- Ti3IrO [Cmcm]: r2SCAN energy above hull 0.0 meV/atom, cohesive energy 6.40 eV/atom, states at Fermi level 0.66 per eV per atom, unenhanced Sommerfeld coefficient 7.85 mJ/(mol K²), density 8.71 g/cm³, formation energy with spin-orbit coupling -1.601 eV/atom
- La2CoAuC [P4/mmm]: r2SCAN energy above hull 21 meV/atom, cohesive energy 5.20 eV/atom, states at Fermi level 0.46 per eV per atom, unenhanced Sommerfeld coefficient 5.45 mJ/(mol K²), density 8.56 g/cm³, formation energy with spin-orbit coupling -0.482 eV/atom
- TaMo2N3 [R32]: PBEsol+DMFT electronic heat capacity coefficient γ 8.664 mJ/(mol K²)
- Ca6S5 [C2/m]: r2SCAN+rVV10 vibrational entropy (50 K) 16 J/(mol K), vibrational entropy (100 K) 82 J/(mol K), vibrational entropy (200 K) 218 J/(mol K), vibrational entropy (298 K) 315 J/(mol K), vibrational entropy (600 K) 498 J/(mol K), vibrational entropy (1000 K) 637 J/(mol K)
- TiGa2Al [I-4m2]: r2SCAN energy above hull 0.0 meV/atom, cohesive energy 3.92 eV/atom, states at Fermi level 0.34 per eV per atom, unenhanced Sommerfeld coefficient 3.20 mJ/(mol K²), density 5.75 g/cm³
- C36 ZrFe2 [P63/mmc]: r2SCAN energy above hull 0.0 meV/atom, cohesive energy 5.20 eV/atom, states at Fermi level 0.61 per eV per atom, unenhanced Sommerfeld coefficient 4.29 mJ/(mol K²), density 7.50 g/cm³ [expt.: ZrFe2 (Fd-3m): density 7.7 g/cm³]
- Cr3FeCo4 [I4/mmm]: PBEsol+DMFT electronic heat capacity coefficient γ 38.312 mJ/(mol K²)
- UOs4B4 [I41/acd]: r2SCAN energy above hull 49 meV/atom, cohesive energy 7.30 eV/atom, states at Fermi level 0.14 per eV per atom, unenhanced Sommerfeld coefficient 3.06 mJ/(mol K²), density 16.16 g/cm³, formation energy with spin-orbit coupling -0.322 eV/atom
- Ti2VAl [Fm-3m]: r2SCAN energy above hull 25 meV/atom, cohesive energy 4.67 eV/atom, states at Fermi level 0.54 per eV per atom, unenhanced Sommerfeld coefficient 5.04 mJ/(mol K²), density 4.51 g/cm³
- ordered CaRh2Sn1.5Ge0.5 [P-4m2]: r2SCAN energy above hull 58 meV/atom, cohesive energy 4.61 eV/atom, states at Fermi level 0.48 per eV per atom, unenhanced Sommerfeld coefficient 5.60 mJ/(mol K²), density 7.44 g/cm³, formation energy with spin-orbit coupling -0.649 eV/atom
- Sc3PtGa2AlGe2 [Amm2]: r2SCAN energy above hull 10 meV/atom, cohesive energy 4.75 eV/atom, states at Fermi level 0.44 per eV per atom, unenhanced Sommerfeld coefficient 9.36 mJ/(mol K²), density 6.79 g/cm³, formation energy with spin-orbit coupling -0.878 eV/atom
- MoSeTe [P-3m1]: PBEsol+DMFT electronic heat capacity coefficient γ 3.330 mJ/(mol K²)
- La4AsS3 [Pm-3m]: r2SCAN+rVV10 energy above hull 2 meV/atom, cohesive energy 5.97 eV/atom, states at Fermi level 0.46 per eV per atom, unenhanced Sommerfeld coefficient 8.72 mJ/(mol K²), density 5.73 g/cm³
- Ni3Pd3InSn [Pm], +2% biaxial strain in the (010) plane: PBEsol+DMFT electronic heat capacity coefficient γ 12.864 mJ/(mol K²)
- Hf4Fe2Ga5 [P2/m]: r2SCAN energy above hull 133 meV/atom, cohesive energy 4.80 eV/atom, states at Fermi level 0.49 per eV per atom, unenhanced Sommerfeld coefficient 12.8 mJ/(mol K²), density 10.39 g/cm³, formation energy with spin-orbit coupling -0.351 eV/atom
- Ni2FeGe [P21/m]: r2SCAN energy above hull 67 meV/atom, cohesive energy 4.60 eV/atom, states at Fermi level 0.61 per eV per atom, unenhanced Sommerfeld coefficient 5.80 mJ/(mol K²), density 8.86 g/cm³
- LaScF6 [Fm-3m]: r2SCAN isochoric heat capacity (50 K) 57.6 J/(mol K), isochoric heat capacity (100 K) 106.4 J/(mol K), isochoric heat capacity (200 K) 154.4 J/(mol K), isochoric heat capacity (298 K) 174.4 J/(mol K), isochoric heat capacity (600 K) 192.0 J/(mol K), isochoric heat capacity (1000 K) 196.8 J/(mol K)
- Mg5Zn6Al [Immm]: r2SCAN energy above hull 90 meV/atom, cohesive energy 1.79 eV/atom, states at Fermi level 0.29 per eV per atom, unenhanced Sommerfeld coefficient 8.2 mJ/(mol K²), density 4.40 g/cm³
- CuCr5Se8 [F-43m]: r2SCAN vibrational entropy (50 K) 45 J/(mol K), vibrational entropy (100 K) 151 J/(mol K), vibrational entropy (200 K) 336 J/(mol K), vibrational entropy (298 K) 463 J/(mol K), vibrational entropy (600 K) 699 J/(mol K), vibrational entropy (1000 K) 876 J/(mol K)
- Cd2AgInS4 [Cm]: r2SCAN lowest optical phonon at the zone centre (negative if imaginary) 27.32 cm⁻¹, mean linear thermal expansion coefficient at 300 K 3.142 10⁻⁶/K, mean Grüneisen parameter at 300 K 0.354, heat capacity at constant pressure at 300 K 185.60 J/(mol K), entropy at 298.15 K 301.92 J/(mol K)
- Zr2Zn3Sn [Fmmm]: r2SCAN energy above hull 27 meV/atom, cohesive energy 3.57 eV/atom, states at Fermi level 0.35 per eV per atom, unenhanced Sommerfeld coefficient 4.92 mJ/(mol K²), density 7.54 g/cm³, formation energy with spin-orbit coupling -0.396 eV/atom
- TaPd5Pt2 [Pbam]: r2SCAN energy above hull 5 meV/atom, cohesive energy 5.38 eV/atom, states at Fermi level 0.65 per eV per atom, unenhanced Sommerfeld coefficient 12.32 mJ/(mol K²), density 15.08 g/cm³, formation energy with spin-orbit coupling -0.394 eV/atom
- NbV5Ru6 [Cmmm]: r2SCAN cohesive energy 5.92 eV/atom, states at Fermi level 1.00 per eV per atom, unenhanced Sommerfeld coefficient 28.4 mJ/(mol K²), density 9.50 g/cm³
- amorphous B31.8Na13.6O54.5: r2SCAN+rVV10 (remark: a learned potential made the glass) vibrational entropy at 300 K 1.82 k_B per atom, zero-point energy 114 meV/atom
- V2Co3Al [Cmmm]: r2SCAN energy above hull 55 meV/atom, cohesive energy 4.81 eV/atom, states at Fermi level 0.46 per eV per atom, unenhanced Sommerfeld coefficient 6.54 mJ/(mol K²), density 7.14 g/cm³
- IrCo5(010) surface [Cm], thickness t = 3.8 Å: PBEsol+DMFT electronic heat capacity coefficient γ 187.32 mJ/(mol K²)
- bismuth diselenide (BiSe2) [C2/m]: r2SCAN+rVV10 vibrational entropy (50 K) 26.4 J/(mol K), vibrational entropy (100 K) 60.3 J/(mol K), vibrational entropy (200 K) 105.6 J/(mol K), vibrational entropy (298 K) 134.1 J/(mol K), vibrational entropy (600 K) 185.7 J/(mol K), vibrational entropy (1000 K) 223.8 J/(mol K)
- LaRh2Pt3 [Cmmm]: r2SCAN energy above hull 8 meV/atom, cohesive energy 5.99 eV/atom, states at Fermi level 0.69 per eV per atom, unenhanced Sommerfeld coefficient 9.72 mJ/(mol K²), density 14.21 g/cm³, formation energy with spin-orbit coupling -0.662 eV/atom
- CrRh2 [P63/mmc]: PBEsol+DMFT electronic heat capacity coefficient γ 7.038 mJ/(mol K²)
- BaCuF6 [R-3m]: r2SCAN energy above hull 11 meV/atom, cohesive energy 3.86 eV/atom, states at Fermi level 0.56 per eV per atom, unenhanced Sommerfeld coefficient 10.56 mJ/(mol K²), density 4.78 g/cm³
- NbCo3NiAg [R3m], at 6 gigapascals: PBEsol+DMFT electronic heat capacity coefficient γ 41.814 mJ/(mol K²)
- RhGe4 [P3121]: PBEsol+DMFT electronic heat capacity coefficient γ 3.930 mJ/(mol K²)